Calculated properties

## Pb$_{2}$MgSSe$_{2}$ in P-3m1, No. 164
MACE-MPA-0 (machine-learned potential) results
volume of the unit cell (6 atoms): 156.4 Å³
volume per atom: 26.07 Å³

## cubic antiperovskite PdCu$_{3}$N
SevenNet-0 (machine-learned potential) results
volume of the unit cell: 58.34 Å³
number of atoms in the cell: 5

## Si6C5Ge in P3m1
rev-vdW-DF2 results
volume of the unit cell: 146.9 Å³
number of formula units Z: 1
volume per atom: 12.24 Å³

## GaAlSb$_{2}$O$_{8}$ in P2, No. 3
PBEsol results
volume of the unit cell: 124.3 Å³
number of atoms in the cell: 12

## Hg2CdTeSe2 in Cmc21
r2SCAN+rVV10 results
volume of the unit cell (24 atoms): 736.8 Å³

## intermetallic MnFe$_{2}$Al$_{3}$ in Cmmm, No. 65
PBEsol results
volume of the unit cell (Z = 2): 142.5 Å³

## Ag$_{4}$WTe$_{4}$ (silver tungsten telluride) in P-3m1, No. 164
r2SCAN+rVV10 results
volume of the unit cell (Z = 1): 219.4 Å³
volume per atom: 24.38 Å³

## MnP-type iridium monosilicide in Pnma, No. 62
PBEsol results
volume of the unit cell (8 atoms): 111.8 Å³